Calculated properties

* AgIn5Zr4 [P4/mmm]: r²SCAN energy above the ground-state hull 37 meV/atom, cohesive energy 4.11 eV/atom, density of states at the Fermi level 0.53 per eV per atom, band-structure Sommerfeld coefficient γ_band 12.4 mJ/(mol K²), crystal density 8.09 g/cm3
* Cu2Zr3 [I4/mmm]: r²SCAN energy above the ground-state hull 64 meV/atom, cohesive energy 5.05 eV/atom, density of states at the Fermi level 0.72 per eV per atom, band-structure Sommerfeld coefficient γ_band 8.45 mJ/(mol K²), crystal density 7.21 g/cm3
* AuFeS4Sr2 [Pmm2]: PET-OMat, harmonic, at constant volume, on a structure that the potential relaxed and DFT didn't lattice specific heat Cv at 298 K (harmonic phonons, ML potential) 186.4 J/(mol K)
* AuV [Cmmm]: PBEsol+DMFT Sommerfeld constant 11.616 mJ/(mol K²)
* CuHf2Si4 [Cmcm]: r²SCAN energy above the ground-state hull 3 meV/atom, cohesive energy 5.56 eV/atom, density of states at the Fermi level 0.25 per eV per atom, band-structure Sommerfeld coefficient γ_band 4.13 mJ/(mol K²), crystal density 8.15 g/cm3, DFT+SOC formation energy -0.520 eV/atom
* B3Fe10Ga [Fm-3m]: PBEsol+DMFT at 600 K with a fixed double counting minimum of the magnetic-ion character at the VBM and at the CBM (DMFT, 0 if gapless or if the gap is set by a wide band) 0.00 %, electronic heat capacity coefficient by DMFT 305 mJ/(mol K²)
* 3R-CaSi2 [R-3m]: r²SCAN CV at 50 K 9.6 J/(mol K), CV at 100 K 32.4 J/(mol K), CV at 200 K 56.7 J/(mol K), CV at 298 K 65.4 J/(mol K), CV at 600 K 72.3 J/(mol K), CV at 1000 K 73.8 J/(mol K)
* Ba2CuO4 [I4/mmm]: r²SCAN vib. entropy (50 K) 14.0 J/(mol K), vib. entropy (100 K) 50.4 J/(mol K), vib. entropy (200 K) 123.9 J/(mol K), vib. entropy (298 K) 181.3 J/(mol K), vib. entropy (600 K) 294.0 J/(mol K), vib. entropy (1000 K) 381.5 J/(mol K)
* NiTa7 [P4/mmm]: PBEsol+DMFT Sommerfeld constant 12.648 mJ/(mol K²)
* MnNi3 [I4/mmm]: r²SCAN energy above the ground-state hull 71 meV/atom, cohesive energy 4.43 eV/atom, density of states at the Fermi level 0.91 per eV per atom, band-structure Sommerfeld coefficient γ_band 8.60 mJ/(mol K²), crystal density 8.54 g/cm3
* PtRh(10-11) slab [R-3m], 4.7 Å thick film: PBEsol+DMFT Sommerfeld constant 10.212 mJ/(mol K²)
* B6ReTb2 [Pbam]: r²SCAN (remark: 4f levels left out) energy above the ground-state hull 0.0 meV/atom, density of states at the Fermi level 0.18 per eV per atom, band-structure Sommerfeld coefficient γ_band 3.87 mJ/(mol K²), crystal density 9.61 g/cm3, DFT+SOC formation energy -0.669 eV/atom
* Ba4Hf3O10 [I4/mmm]: r²SCAN V(300 K) 15.61 Å³ per atom, density at 300 K 7.79 g/cm3, B_static 143 GPa, K(T = 0 K) 140 GPa, K(T = 300 K) 137 GPa, isobaric heat capacity at 300 K 362 J/(mol K)
* CoIrY [Imma]: r²SCAN energy above the ground-state hull 7 meV/atom, cohesive energy 5.90 eV/atom, density of states at the Fermi level 0.58 per eV per atom, band-structure Sommerfeld coefficient γ_band 4.14 mJ/(mol K²), crystal density 11.2 g/cm3, DFT+SOC formation energy -0.572 eV/atom
* CrNb2Rh [P4/mmm]: r²SCAN energy above the ground-state hull 122 meV/atom, cohesive energy 5.60 eV/atom, density of states at the Fermi level 0.75 per eV per atom, band-structure Sommerfeld coefficient γ_band 7.04 mJ/(mol K²), crystal density 9.26 g/cm3
* RbCu4S3 [P4/mmm]: PBEsol minimum optical phonon frequency ω_min at the Γ point (imaginary modes negative) 61.80 cm^-1, mean linear expansion coefficient α at 300 K 28.70 10⁻⁶/K, Grüneisen parameter at 300 K 1.960, Cp(300 K) 200.48 J/(mol K), entropy S at T = 298.15 K 310.56 J/(mol K)
* N3TaW2 [R32]: PET-OMAD-S (machine-learned potential) mean linear expansion coefficient α at 300 K 6.131 10⁻⁶/K, Grüneisen parameter at 300 K 1.991, Cp(300 K) 121.20 J/(mol K), entropy S at T = 298.15 K 126.36 J/(mol K)
* AlAs2Tl [I-42d]: r2SCAN, harmonic, at constant volume harmonic heat capacity at 298 K by r2SCAN 92.4 J/(mol K)
* CuInPdRh [F-43m]: r²SCAN energy above the ground-state hull 7 meV/atom, cohesive energy 4.31 eV/atom, density of states at the Fermi level 0.19 per eV per atom, band-structure Sommerfeld coefficient γ_band 1.80 mJ/(mol K²), crystal density 10.81 g/cm3
* Co6FeGa [P-6m2]: r²SCAN energy above the ground-state hull 152 meV/atom, cohesive energy 4.46 eV/atom, density of states at the Fermi level 0.89 per eV per atom, band-structure Sommerfeld coefficient γ_band 16.88 mJ/(mol K²), crystal density 8.88 g/cm3
* Y4SnGe2 [I-42d]: r²SCAN energy above the ground-state hull 21 meV/atom, cohesive energy 4.88 eV/atom, density of states at the Fermi level 0.08 per eV per atom, band-structure Sommerfeld coefficient γ_band 1.40 mJ/(mol K²), crystal density 5.63 g/cm3, DFT+SOC formation energy -0.951 eV/atom
* DyNiBi [F-43m]: r²SCAN CV at 50 K 31.2 J/(mol K), CV at 100 K 57.6 J/(mol K), CV at 200 K 69.9 J/(mol K), CV at 298 K 72.6 J/(mol K), CV at 600 K 74.1 J/(mol K), CV at 1000 K 74.7 J/(mol K)
* Au6ScZn8 [R-3]: r²SCAN energy above the ground-state hull 55 meV/atom, cohesive energy 2.70 eV/atom, density of states at the Fermi level 0.30 per eV per atom, band-structure Sommerfeld coefficient γ_band 10.5 mJ/(mol K²), crystal density 10.95 g/cm3, DFT+SOC formation energy -0.296 eV/atom
* CoRh4 [I4/m], lattice fixed to that of IrRh4: PBEsol+DMFT Sommerfeld constant 39.100 mJ/(mol K²)